Calculated properties

## orthorhombic perovskite BaCeO3 (space group Pnma, no. 62)
DFT-r2SCAN results
static dielectric constant κ: 28.7

## TlCuAsO4 (space group C2/c, no. 15)
r²SCAN and HSE06 results
static dielectric constant κ: 9.1